We ran DFT (r2SCAN) on Y3Mg11 (Immm) and found that its energy above the hull (EAH) is 60 meV atom⁻¹, its cohesive energy (E_coh) is 2.26 eV atom⁻¹, its Fermi-level density of states is 0.65 per eV per atom, its unrenormalized Sommerfeld coefficient γ0 is 21.4 mJ/(mol K²) and its ρ is 2.50 g cm⁻³. We ran DFT (r2SCAN) on Ca3ZnGa (Cmcm, No. 63) and found that its energy above the hull (EAH) is 31 meV atom⁻¹, its cohesive energy (E_coh) is 2.43 eV atom⁻¹, its Fermi-level density of states is 0.58 per eV per atom, its unrenormalized Sommerfeld coefficient γ0 is 6.85 mJ/(mol K²) and its ρ is 3.05 g cm⁻³. When Ni7PdPt3 (P1, No. 1) is calculated with DFT (r2SCAN), the energy above the hull (EAH) is 34 meV atom⁻¹, the cohesive energy (E_coh) is 4.94 eV atom⁻¹, the Fermi-level density of states is 1.10 per eV per atom, the unrenormalized Sommerfeld coefficient γ0 is 28.5 mJ/(mol K²), the ρ is 13.37 g cm⁻³ and the formation enthalpy with spin-orbit coupling is -0.054 eV atom⁻¹. When NiAuZn2 (I4/mmm) is calculated with DFT (r2SCAN), the energy above the hull (EAH) is 36 meV atom⁻¹, the cohesive energy (E_coh) is 2.96 eV atom⁻¹, the Fermi-level density of states is 0.32 per eV per atom, the unrenormalized Sommerfeld coefficient γ0 is 3.04 mJ/(mol K²), the ρ is 11.83 g cm⁻³ and the formation enthalpy with spin-orbit coupling is -0.222 eV atom⁻¹.